formula; space group; system; theory; remark; result
Pd2CaSi2; I4/mmm; -; DFT-r2SCAN; -; "single-axis rms displacement u_rms (Ca, 0 K) 0.050 Å; single-axis rms displacement u_rms (Pd, 0 K) 0.038 Å; single-axis rms displacement u_rms (Si, 0 K) 0.050 Å"
Ir4YMg; F-43m; -; rVV10; -; E_form -0.54 eV/atom
silver tetrachloroaurate (AgAuCl4); C2/c; S replacing Cl (S_Cl), site 8f at 0.12 0.02 0.41, in equilibrium with the phases into which the crystal would decompose; r2SCAN+rVV10 with HSE06 band edges; -; formation energy (E_F = E_g/2) 0.90 eV
Au2Li2KAs2; R-3m; -; DFT-r2SCAN; -; "asymmetry parameter of the electric field gradient at As 0.00; absolute value of the nuclear quadrupole coupling constant of arsenic 154 MHz; max. NQR freq. (As) 77.1 MHz"
amorphous As46Se54; -; -; DFT-r2SCAN; a learned potential made the glass; static dielectric constant 11.0
chalcopyrite-type zinc silicon diphosphide; -; -; AFQMC on cohesion (with the RPA's size correction); -; "E_coh (AFQMC) 3.68 eV/atom; proportion of the cohesion energy arising from correlation effects 48 %"
cubic tantalum nitride (100)/cubic magnesium oxide (100), lattice match 2; -; -; r2SCAN+rVV10; this method failed a lab check: work of separation; W_sep 2.46 J m⁻²
K2LaTa5O15; P4/mbm; -; DFT-r2SCAN; -; "stiffness matrix element C11 324 GPa; stiffness matrix element C12 107 GPa; stiffness matrix element C13 83.6 GPa; stiffness matrix element C33 447 GPa; stiffness matrix element C44 79.3 GPa; stiffness matrix element C66 119 GPa"
strontium nitride fluoride (Sr2NF); Fd-3m; -; DFT-r2SCAN; -; "minimum strontium–nitrogen bond distance d_min 2.57 Å; minimum strontium–fluorine bond distance d_min 2.76 Å"
AlTcC2; P63/mmc; -; DFT-HSE06; -; computed energy band gap 0.37 eV
ScLaGe2; Pnma; -; DFT-r2SCAN; -; "absolute value of the nuclear quadrupole coupling constant of scandium 4.46 MHz; max. NQR freq. (Sc) 0.919 MHz"
Rb2PuTa2O7; I4/mmm; -; r2SCAN+U; -; "reflectance at 450 nm 10 %; reflectance at 550 nm 9 %; reflectance at 633 nm 7 %; reflectance at 650 nm 7 %"
PtTi2SSe5; P3m1; at 4 GPa; r2SCAN+rVV10; -; mean density of states in a window of roughly ±0.2 eV centred on E_F 0.230 states/eV per atom
HfTe; P-6m2; -; DFT-r2SCAN; -; "real part ε_1 of the complex permittivity for 633 nm light 7.9; imaginary part of the relative permittivity at 633 nm 16"
GaCr3C; Pm-3m; (110) facet, terminated by half a layer of Cr over CrGaC; DFT-r2SCAN; -; magnetic moment within the atomic spheres of the uppermost Cr atoms 3.11 Bohr magnetons
AlCuPd2; Fm-3m; -; DFT-r2SCAN; -; "CIELAB lightness 80; colour parameter a* 0.00; b* coordinate in CIELAB colour space 10; CIELAB chroma C* 10"
monoclinic tungsten violet oxide; -; -; DFT-HSE06; -; magnitude of the largest W magnetic moment within atomic spheres 0.18 Bohr magnetons
Ti3ScSb4; R-3m; -; r2SCAN+rVV10; -; "mass per unit volume 6.19 g/cm3; energy above the lowest-energy combination of other phases 3 meV per atom; cohesive energy E_c 4.48 eV/atom; N(E_F) 0.59 per eV per atom"
Tl2Ti(IO3)6; R-3; -; DFT-r2SCAN; -; static dielectric constant 20.9
Ag2BaSiSe4; I-42m; (100) facet, terminated by 2 Se over BaAg2Si, from the bulk band edges; DFT-HSE06; -; surface electron affinity χ 3.91 eV
lead diselenide (PbSe2); Pa-3; -; r2SCAN+SOC; The undoped crystal's own electrons and holes change the coefficient by 10 μV/K or more up to 10¹⁸ per cm³ at 300 K, up to 10¹⁹ at 600 K and up to 10¹⁹ at 900 K, and the second set's often at heavier doping and lower temperature too. Those values hang on the gap, and on giving electrons and holes the same relaxation time. r2SCAN usually makes a gap too narrow. HSE06 gives these bands a gap of 0.32 eV; "undoped electrical conductivity over relaxation time at 300 K 0.054 ×10¹⁸ per Ω m s; undoped electrical conductivity over relaxation time at 600 K 0.51 ×10¹⁸ per Ω m s; undoped electrical conductivity over relaxation time at 900 K 2.0 ×10¹⁸ per Ω m s"
V4BaO8; C2/m; -; r2SCAN+U; -; "effective hole mass parallel to a 0.85 m₀; m*_h,b 3.2 m₀; hole effective mass perpendicular to the ab plane 32 m₀"
SmOF; R-3m; holes; r2SCAN+SOC; -; "Seebeck coefficient at 900 K and a carrier concentration of 1e+18 cm⁻³ 803 uV/K; Seebeck coefficient at 900 K and a carrier concentration of 1e+19 cm⁻³ 604 uV/K; Seebeck coefficient at 900 K and a carrier concentration of 1e+20 cm⁻³ 406 uV/K; Seebeck coefficient at 900 K and a carrier concentration of 1e+21 cm⁻³ 207 uV/K"
rutile-type tantalum(IV) oxide; -; -; DFT-r2SCAN; -; lowest optical phonon frequency at Γ (imaginary shown as negative) 92.27 1/cm